First-principles data

Within r2SCAN+rVV10, TlPdNpS3 (P21/m) is found to have an atomic volume of 24.9 Å3/atom.

Within r2SCAN+U, BiVO(PO4) (P-1) (temperature: 600 K) is found to have a phonon frequency below which 50% of the heat is carried of 43 cm^-1 and a phonon frequency below which 90% of the heat is carried of 178 cm^-1.

Within MACE-MPA-0 (machine-learned potential), Sr2MgAl7 (P-4m2) is found to have an E_form of -0.21 eV per atom.

Mg3Hf2ZrN6 (C2/m) (temperature: 300 K) was studied in r2SCAN, where its lattice thermal conductivity (kL) equals 12 W m-1 K-1, its lattice contribution to thermal conductivity in the isotopically pure limit equals 13 W m-1 K-1, its phonon thermal conductivity κph in grains of size 100 nm equals 6.8 W m-1 K-1, its thermal diffusivity of the lattice equals 4.4 mm²/s, its CV equals 2.79 MJ/(m³ K) and its Cv-weighted anharmonic phonon linewidth as % of frequency equals 2.0.

Ni5Ga6 (Immm) was studied in r2SCAN, where its R at λ = 450 nm equals 40 %, its R at λ = 550 nm equals 50 %, its R at λ = 633 nm equals 48 % and its R at λ = 650 nm equals 48 %.

Within r2SCAN, ScTi5Ga6 (C2/m) is found to have a n(Sc 3d) per atom summed over filled states of 2.0, a centre of gravity of the occupied Sc 3d states with respect to the Fermi energy of -2.12 eV, a n(Ti 3d) per atom summed over filled states of 2.9, a centre of gravity of the occupied Ti 3d states with respect to the Fermi energy of -1.53 eV, a n(Ga 4s) per atom summed over filled states of 1.1 and a centre of gravity of the occupied Ga 4s states with respect to the Fermi energy of -6.96 eV.

Within r2SCAN+rVV10, the orthorhombic Sr2PdO3(001)/hexagonal MoS2(0001) interface is found to have a work of separation of 0.52 J/m², a minimum distance across the interface d_min of 3.20 Å and a potential step due to the interface dipole of -1.71 eV.

LaMg2Ga4 (Immm) was studied in r2SCAN, where its La-5d N(EF) per eV per La atom equals 0.73, its La-4f N(EF) per eV per La atom equals 0.076, its Ga-4s N(EF) per eV per Ga atom equals 0.026 and its Ga-4p N(EF) per eV per Ga atom equals 0.40.